{"formula": "C12H24N3O12Tb", "sg": "R3", "xc": "r2SCAN+rVV10", "shear modulus μ [GPa]": 11.8, "E-modulus [GPa]": 29.6, "Poisson's ratio σ": 0.25, "density ρ [g/cm³]": 2.14, "B [GPa]": 19.3, "universal elastic anisotropy index": 0.33}
{"formula": "Zr6SiBi2", "sg": "P-62m", "xc": "r2SCAN", "Zr 4d partial density of states at the Fermi level per eV per Zr atom": 0.46, "Si 3p partial density of states at the Fermi level per eV per Si atom": 0.065, "Bi 6s partial density of states at the Fermi level per eV per Bi atom": 0.003, "Bi 6p partial density of states at the Fermi level per eV per Bi atom": 0.047}
{"formula": "Y3CeTl4S8", "sg": "R-3m", "xc": "r2SCAN+rVV10", "average QTAIM atomic volume of Tl [Å³]": 29.8, "average QTAIM atomic volume of Ce [Å³]": 19.9, "average QTAIM atomic volume of Y [Å³]": 14.6, "average QTAIM atomic volume of S [Å³]": 29.8}
{"formula": "MgSe2", "sg": "R-3m", "case": "(0001) biaxial strain, ε = +1.2%", "xc": "LDA", "density of electronic states g(E) within roughly 0.2 eV on either side of the Fermi level [states/eV per atom]": 0.138, "strain-induced change in total energy [meV per atom]": 1.948, "mean biaxial stress (tension positive) [GPa]": 1.053}
{"formula": "Ta2Ba3O8", "sg": "R-3m", "xc": "MPB, on r2SCAN with the gap of HSE06", "shortest wavelength with anomalous dispersion in a waveguide [nm]": 589}
{"formula": "WGe2", "sg": "Pnma", "xc": "r2SCAN", "elastic stiffness C11 [GPa]": 321, "elastic stiffness C12 [GPa]": 104, "elastic stiffness C13 [GPa]": 98.5, "elastic stiffness C22 [GPa]": 318, "elastic stiffness C23 [GPa]": 111, "elastic stiffness C33 [GPa]": 408}
{"formula": "rocksalt YbTe", "xc": "r2SCANh", "remark": "without LO-TO splitting", "maximum zone-center phonon frequency (no LO-TO splitting) [cm-1]": 109, "experimental value": "zone-centre TO phonon = 98 cm⁻¹ (IR)"}
{"formula": "Co2Zr4N", "sg": "Fd-3m", "xc": "r2SCAN", "closest Zr–N contact distance [Å]": 2.27, "closest Zr–Co contact distance [Å]": 2.64}
{"formula": "1T-ZrTe2", "sg": "P-3m1", "xc": "r2SCAN+D4, with independent particles", "extinction coefficient k of the film at 193 nm": 1.71, "Re(ñ) of the film at 193 nm": 1.67}
{"formula": "BiNiHo", "sg": "F-43m", "case": "conduction electrons", "xc": "r2SCAN with spin–orbit coupling", "remark": "The undoped crystal's own electrons and holes change the coefficient by 10 μV/K or more up to 10¹⁸ per cm³ at 300 K, up to 10²⁰ at 600 K and up to 10²⁰ at 900 K, and the second set's often at heavier doping and lower temperature too. Those values hang on the gap, and on giving electrons and holes the same relaxation time. In the DFT code and without spin-orbit coupling, HSE06 gives these bands a gap of 0.30 eV", "maximum PF/τ at room temperature [×10¹⁰ W/(m K² s)]": 23, "maximum PF/τ at 600 K [×10¹⁰ W/(m K² s)]": 57, "maximum PF/τ at 900 K [×10¹⁰ W/(m K² s)]": 95}
{"formula": "Sc2SnSb", "sg": "Cmcm", "xc": "r2SCAN", "hyperbolic bandwidth [eV]": 0.00, "C* value in CIELAB colour space": 3, "CIELAB L*": 72.3, "CIELAB a*": 3, "b* color value (+ yellow, − blue)": -1, "lowest principal plasma energy [eV]": 2.05}
{"formula": "TcVHf", "sg": "Imma", "case": "(013) surface", "xc": "r2SCAN", "electron work function [eV]": 3.86}
{"formula": "U3NaO5S3", "sg": "P-62m", "xc": "r2SCAN", "net spin moment [μB/atom]": 0.00}
{"formula": "SnZn2SiAs4", "sg": "I-4", "case": "(100) surface", "xc": "r2SCAN+rVV10", "surface energy [J/m2]": 0.93}
{"formula": "C14H8N2", "sg": "C2/c", "xc": "r2SCAN+rVV10 shifted to the HSE06 gap", "direct absorption edge (α = 1 μm⁻¹) [eV]": 3.87, "calculated optical absorption onset relative to Eg [eV]": 0.21, "direct absorption edge (α = 10 μm⁻¹) [eV]": 3.91, "direct absorption coefficient at 589 nm [per μm]": 0.00, "photovoltaic efficiency limit of a 0.5 μm film from direct optical transitions [%]": 0.1}
{"formula": "PuBa2Rb3O6", "sg": "C2/m", "xc": "r2SCAN", "net spin moment [μB/atom]": 0.00}